InAlO3 [P63/mmc] | a calculation of effective masses (r²SCAN on HSE06's structure, without spin-orbit coupling) | distance from the electrons' edge to the other spin's: 0.00 eV | electrons' distance to the next band at their edge: 1.77 eV | holes' least distance to the next band, among the states near their edge: 0.12 eV | hole mass in the lightest direction: 1.19 mₑ | hole mass in the heaviest direction: 3.06 mₑ | distance from the holes' edge to the other spin's: 0.00 eV
Sr5Mg [C2/m] | r2SCAN (remark: metallic, and in good metals electrons carry most of the heat) | bulk over shear modulus: 1.68 | longitudinal sound speed: 3.08 km/s | transverse sound speed: 1.77 km/s | mean sound speed: 1.97 km/s | Debye temperature: 159 K | minimum lattice thermal conductivity: 0.27 W/(m K)
Na5CoO2S [P4/mmm, #123] | r2SCAN | cohesive energy: 3.34 eV/atom | density: 2.39 g/cm³
chromium cobalt gallium carbide (CrCo2GaC) [P4/mmm, #123] | r2SCAN | formation energy: 0.01 eV/atom